Computed values

Compound & Space group & Case & Functional & Remark & Result & observed \\
\hline
Ba$_{5}$SnI$_{4}$ & I4/m, #87 & - & r2SCAN+rVV10 & - & reflectance (450 nm) 20 %; reflectance (550 nm) 20 %; reflectance (633 nm) 25 %; reflectance (650 nm) 26 % & - \\
TlSmSe$_{2}$ & R$\bar{3}$m, #166 & hole transport & r2SCAN + spin-orbit coupling & - & highest power factor over relaxation time (300 K) 2.2 ×10¹⁰ W/(m K² s); highest power factor over relaxation time (600 K) 6.3 ×10¹⁰ W/(m K² s); highest power factor over relaxation time (900 K) 12 ×10¹⁰ W/(m K² s) & - \\
VRh$_{3}$(111) with a Mg(0001) overlayer & - & - & r2SCAN+rVV10 & - & work of separation 3.22 J/m²; shortest distance across 2.53 Å; contact potential -1.33 eV & - \\
Cs2NaRhI6 & Fm-3m & - & r2SCAN+rVV10 & - & electron density of states mass 0.89 m_e; effective density of conduction states at 300 K 2.1e+19 per cm³; distance to the next conduction band 0.97 eV; hole mass 1.2 m_e; hole density of states mass 4.5 m_e; effective density of valence states at 300 K 2.4e+20 per cm³ & - \\
PbZn$_{2}$SnSe$_{4}$ & Pmmm, #47 & - & LDA & - & density of states within about 0.2 eV of the Fermi level 0.228 states/eV per atom & - \\
Ba3V2O8 & R-3m & electrons & HSE06 + spin-orbit coupling & - & Seebeck coefficient at 900 K (doping 1e+18 per cm³) -788 μV/K; Seebeck coefficient at 900 K (doping 1e+19 per cm³) -590 μV/K; Seebeck coefficient at 900 K (doping 1e+20 per cm³) -392 μV/K; Seebeck coefficient at 900 K (doping 1e+21 per cm³) -195 μV/K & - \\
AgInTe2 & I-42d & interstitial Te & r2SCAN+rVV10 with HSE06 band edges & - & emission width at 300 K (electron capture at charge +1) 0.24 eV & - \\
Ti$_{2}$GaC & R3m, #160 & +1% strain applied along the [1$\bar{1}$00] axis & GAM & - & density of states within about 0.2 eV of the Fermi level 0.321 states/eV per atom; mean Fermi velocity 4.499 10⁵ m/s & - \\
ordered HfSnSe$_{0.5}$S$_{0.5}$ & P4mm, #99 & - & N12 & - & energy of formation -0.70 eV/atom & - \\
Ti$_{2}$Ta$_{3}$W & P$\bar{1}$, #2 & - & r²SCAN & - & states at the Fermi level 1.15 per eV per atom & - \\
TlFeMo$_{2}$O$_{8}$ & P$\bar{3}$m1, #164 & - & r2SCAN+U & - & distance to the next valence band of its spin 0.00 eV & - \\
CdS$_{1-x}$Te$_{x}$ (x = 0.1) & P6$_{3}$mc, #186 & random substitutional alloy & r2SCAN+rVV10 & - & mixing energy 10.6 meV/atom; interaction parameter 0.237 eV per shared site; density 4.95 g/cm³; volume above Vegard's law -0.2 % & - \\
ScSCl & R3m, #160 & - & rev-vdW-DF2 & - & calculated band gap 2.54 eV & - \\
C$_{10}$H$_{16}$N$_{4}$O$_{5}$ & C2/c, #15 & - & r2SCAN+rVV10 & - & energy of formation -0.43 eV/atom & - \\
Ag2CrGaO4 & C2/m & - & r2SCAN0 & - & calculated band gap 3.55 eV & - \\
Sr4CuAuAs2 & I4mm & - & PBEsol & doubtful & density of states within about 0.4 eV of the Fermi level 0.285 states/eV per atom & - \\
Nb3W(PO4)6 & R3 & - & r2SCAN+U & - & bulk modulus 63 GPa & - \\
Ir$_{3}$Pt & P4/mmm, #123 & - & r²SCAN & - & nearest neighbours (Ir–Ir) 2.69 Å; nearest neighbours (Pt–Pt) 2.73 Å & - \\
Sc$_{3}$VO$_{7}$ & C222$_{1}$, #20 & hole transport & HSE06 + spin-orbit coupling & - & highest power factor over relaxation time (300 K) 11 ×10¹⁰ W/(m K² s); highest power factor over relaxation time (600 K) 25 ×10¹⁰ W/(m K² s); highest power factor over relaxation time (900 K) 32 ×10¹⁰ W/(m K² s) & - \\
NaGaAs & C2/m & - & r²SCAN & - & energy above hull 0.0 meV/atom; cohesive energy 2.77 eV/atom; density 4.01 g/cm³ & - \\
BiOBr/SnSe$_{2}$ vdW heterojunction & - & - & r2SCAN+rVV10 with HSE06 band edges & - & electron barrier from the lower sheet into the upper 0.202 eV & - \\
Cs$_{2}$ZnHfS$_{4}$ & Fddd, #70 & - & r2SCAN + spin-orbit coupling & - & valence spin splitting 0.00 meV; valence spin splitting coefficient α 0.00 eV Å; conduction spin splitting 0.00 meV; conduction spin splitting coefficient α 0.00 eV Å & - \\
Rb2PbCdBr6 & Fm-3m & - & r2SCAN+rVV10 & - & energy above hull 65 meV/atom; cohesive energy 2.89 eV/atom; density 4.44 g/cm³; formation energy with spin-orbit coupling -1.366 eV/atom & - \\
Mg$_{3}$Pt$_{7}$ & C2/m, #12 & - & r²SCAN & - & interband ε2 (3 eV) 14; interband ε2 (5 eV) 5.4 & - \\
scheelite-type yttrium chromate(V) & - & - & LAK & - & calculated band gap 0.43 eV & - \\
Li$_{3}$Tl$_{2}$I$_{5}$ & C2/m, #12 & - & r2SCAN+rVV10 & - & energy of formation -1.10 eV/atom & - \\
c-boron monoarsenide & - & -1% strain applied along the [001] axis & GFN1-xTB (tight binding) & - & calculated band gap 1.10 eV & unstrained BAs (zincblende, F-43m): band gap = 1.82 eV \\
MgPd$_{5}$Al & P4/mmm, #123 & - & r²SCAN & - & reflectance (450 nm) 54 %; reflectance (550 nm) 57 %; reflectance (633 nm) 56 %; reflectance (650 nm) 56 % & - \\
ZnRuTaO$_{6}$ & P4$_{2}$nm, #102 & - & r²SCAN & - & Neel temperature 84 K; mean field temperature 130 K; Curie Weiss temperature -163 K; magnon bandwidth 26 meV; fastest magnon speed 12 km/s; slowest magnon speed 5.8 km/s & - \\
Lu$_{3}$Al$_{3}$V$_{2}$O$_{12}$ & Ia$\bar{3}$d, #230 & - & r²SCAN & - & calculated band gap 0.87 eV & - \\
rhombohedral samarium oxide fluoride & - & C substituting for O (CO), in the growth regime where the defect forms most readily & r2SCAN with HSE06 band edges & further charges may be stable & formation energy with Fermi level at valence band top (charge +4) -7.17 eV; formation energy with Fermi level at valence band top (charge +3) -4.39 eV; formation energy with Fermi level at valence band top (charge +2) -2.26 eV; formation energy with Fermi level at valence band top (charge 0) 3.88 eV; formation energy with Fermi level at valence band top (charge -1) 7.21 eV & - \\
Co$_{4}$Nb$_{2}$O$_{9}$ & P$\bar{3}$c1, #165 & - & r2SCAN+U & - & electron mass (in the ab plane) 5.0 m_e; electron mass (along c) 6.0 m_e & - \\